DFT results

When HfInF₅ (#71) is calculated with r2SCAN+rVV10, the energy above hull (E_hull) is 176 meV atom⁻¹, the E_coh per atom is 5.28 eV per atom, the mass density is 5.62 g/cm³ and the E_form (SOC) is -3.307 eV per atom. We ran r²SCAN on Na3CeF7 (Cm) and found that its energy above hull (E_hull) is 25 meV atom⁻¹, its E_coh per atom is 4.67 eV per atom and its mass density is 3.46 g/cm³.